Calculated properties

| Formula | Space group | Case | Functional | Remark | Result |
|---|---|---|---|---|---|
| AgScTe2O8 | Cmmm | - | DFT (r2SCAN) | - | mean Bader charge (Ag) 0.83 e; mean Bader charge (Sc) 2.17 e; mean Bader charge (Te) 3.30 e; mean Bader charge (O) -1.20 e |
| ordered In0.75Al0.25N | Cm, #8 | In-site vacancy, crystallographic site 2a located at 0.24, 0, 0.91 | hybrid DFT (HSE06) | further charges may be stable | transition level above valence band (+3/+2) 0.56 eV; transition level below conduction band (+3/+2) 0.85 eV; transition level above valence band (+2/+1) 0.82 eV; transition level below conduction band (+2/+1) 0.60 eV; transition level above valence band (+1/0) 1.40 eV; transition level below conduction band (+1/0) 0.01 eV |
| defect chalcopyrite mercury gallium telluride | - | absolute temperature 300 K | r2SCAN+rVV10 | - | frequency below which heat is carried in 100 nm grains (50%) 29 cm-1; frequency below which heat is carried in 100 nm grains (90%) 68 cm-1 |
| CsTl2YF6 | R-3, #148 | - | r2SCAN shifted to the HSE06 gap | - | refractive index at long wavelengths 1.63; electronic permittivity 2.67; refractive index at 589 nm 1.66; birefringence at long wavelengths 0.021; birefringence at 589 nm 0.023; Abbe number 38 |
| MgAg2PbS4 | P-42m | - | DFT (r2SCAN) | - | lowest optical phonon at the zone centre (negative if imaginary) 21.37 cm⁻¹; lattice thermal conductivity across the c axis at 300 K 1.000 W/(m K) |
| C6H14Cl2Na2O9S2 | C2/c, #15 | - | r2SCAN+rVV10 | - | mean electron effective mass 1.70 electron masses |
| In2MoSbO8 | Cmmm | at 600 K | r2SCAN+U | - | cubic forces at classical thermal displacements percent of harmonic 20; four phonon percent of heat carrying phonons scattering 11; tunnelling percent of conductivity 6 |
| ordered Mg0.75Zn0.25O | Pm-3m, #221 | - | DD-r2SCANH with spin-orbit coupling | - | theoretical band gap 5.92 eV |
| 4Hc-TaSe2 | P63mc | - | r2SCAN+rVV10 | - | sizes of spin moments (with spin-orbit coupling, Ta) 0.36 μB; net spin moment (with spin-orbit coupling) 0.71 μB per formula unit |
| ZrWCoSi2 | I-4m2 | -3% biaxial strain in the (110) plane | SevenNet-l3i5 (machine-learned potential) | - | lowest optical phonon at the zone centre (negative if imaginary) 89.92 cm⁻¹ |
| MoNi6Zn | P4/mmm | - | DFT (r2SCAN) | - | lowest optical phonon at the zone centre (negative if imaginary) 146.6 cm⁻¹ |
| Cs2CdGeSe4 | C2/c | - | r2SCAN+rVV10 | - | volume 33.9 Å³ per atom |
| Gd2H4S | R-3m, #166 | - | r2SCAN+rVV10 | - | shear modulus 64 GPa; Young's modulus 155 GPa |
| CuC2S2O6F6 (Cu(OTf)2) | P-1, #2 | (001) facet, terminated by 2 F, with F beneath | r2SCAN+rVV10 | - | moment within spheres of topmost atoms (Cu) 0.74 μB |
| Ba3Pt2 | R-3m | - | r2SCAN+rVV10 | - | states at the Fermi level per eV per atom of its element (Ba 5d) 0.38; states at the Fermi level per eV per atom of its element (Pt 5d) 0.031 |
| Nb13Rh3 | Amm2, #38 | - | TM | - | density of states within about 0.4 eV of the Fermi level 0.849 states/eV per atom |
| La3Mg7Ir4 | C2/m, #12 | - | DFT (r2SCAN) | - | unscreened plasma energy of free electrons 2.95 eV; least unscreened plasma energy over polarisations 2.53 eV; lowest plasmon 12.86 eV; plasmonic quality −ε1/ε2 at 633 nm 0.12; sunlight absorbed by an opaque piece 39 %; daylight through a 10 nm film 23 % |
| Ti4GaN2 | Cmcm, #63 | - | DFT (r2SCAN) | - | bulk modulus 195 GPa |
| Ca2IrAg | P4/mmm, #123 | - | DFT (r2SCAN) | - | mean Bader charge (Ca) 1.30 e; mean Bader charge (Ir) -1.69 e; mean Bader charge (Ag) -0.91 e |
| NiSnTe | Pmn21, #31 | - | DFT (r2SCAN) | - | electrons per atom (filled shells, Te 5s) 1.8; band centre from the Fermi level (filled shells, Te 5s) -11.87 eV; electrons per atom (filled shells, Te 5p) 4.3; band centre from the Fermi level (filled shells, Te 5p) -3.63 eV |
| amorphous niobium-oxygen (28.6 at.% Nb and 71.4 at.% O) | - | H interstitial, site-averaged, EF − E_VBM = 0, H2 molecules as the reservoir | DFT (r2SCAN) | the same calculation in HSE06 failed its lab check; a learned potential made the glass | formation energy (charge +1) -3.13 eV; formation energy (charge 0) 0.16 eV; formation energy (charge -1) 3.44 eV |
| Ca2HfO4 | Pbam, #55 | absolute temperature 300 K | DFT (r2SCAN) | - | median free path (heat carriers) 26 nm; median speed (heat carriers) 3.2 km/s; median lifetime (heat carriers) 8.6 ps |
| BaLaMgRuO6 | I-4 | - | r2SCAN and HSE06 | has imaginary modes | electronic permittivity 5.01; refractive index 2.24; birefringence 0.022; reflectance below the gap 0.146; electronic polarisability 17.3 Å³ per formula unit; highest polar longitudinal frequency 706 cm-1 |
| CaFI/PtO2 bilayer | - | - | HSE06 with r2SCAN's spin-orbit shift | - | theoretical lower sheet's gap 3.43 eV; theoretical upper sheet's gap 5.25 eV |